Calculated properties

| Crystal | Space group | System | Theory | Remark | Energy required to interchange two atoms on nearby lattice sites [eV] |
|---|---|---|---|---|---|
| monoclinic double perovskite Sr$_2$CrSbO$_6$ | C2/m, #12 | Cr–Sb antisite pair, charge: 0 | r2SCAN+U | - | 1.00 |
| strontium mononitride | C2/m, #12 | N–Sr antisite pair, charge: 0 | r²SCAN | ends as another defect, in which an exchanged atom lies far from the site that it was given | 6.02 |
| Ti$_4$VPd | C2/m, #12 | Pd–V antisite pair, charge: 0 | r²SCAN | - | 0.33 |
| Ni$_2$HfSb | P6$_3$/mmc, #194 | Hf–Sb antisite pair, charge: 0 | r²SCAN | - | 3.30 |
| BaAgF$_6$ | P$\bar{1}$, #2 | Ag–Ba antisite pair, charge: 0 | r²SCAN | ends as another defect, in which an exchanged atom lies far from the site that it was given | 3.42 |
| inverse spinel nickel aluminum oxide | P4$_1$22, #91 | Al–Ni antisite pair, charge: 0 | r2SCAN+U | - | 0.47 |
| lanthanum dicyanamide | Cmcm, #63 | C–N antisite pair, charge: 0 | r²SCAN | - | 1.85 |